Task: estimate the HSE06 result for AlB2-type B₂Sc.
Answer: volume of the unit cell 29.91 Å³ and number of atoms in the cell 3

Task: estimate the HSE06 result for rhombohedral CaCdS₂ (R3̄m).
Answer: volume of the conventional unit cell (hexagonal axes, Z = 3) 260.4 Å³

Task: estimate the r²SCAN result for monoclinic ordered Sc₀.₆Al₀.₄N (C2/m).
Answer: cell volume (20 atoms) 205.8 Å³

Task: estimate the r²SCAN result for Ti5Co3 (P63/mcm).
Answer: cell volume V (Z = 2) 224.6 Å³